crystal & space group & method & result \\
\hline
InB$_{3}$Sb$_{4}$ & No. 25 & PET-OMAD-S (machine-learned potential) & cell volume (8 atoms) 168.7 Å³ \\
half-Heusler ZrRuSb & - & PBEsol & cell volume (12 atoms) 246.6 Å³ \\
CaHf4N5 & R-3m & r2SCAN & cell volume (hexagonal axes, Z = 3) 363.0 Å³ \\
tantalum sulfide (Ta$_{2}$S$_{3}$) & No. 11 & PET-OMAD-S (machine-learned potential) & cell volume (Z = 2) 171.1 Å³ \\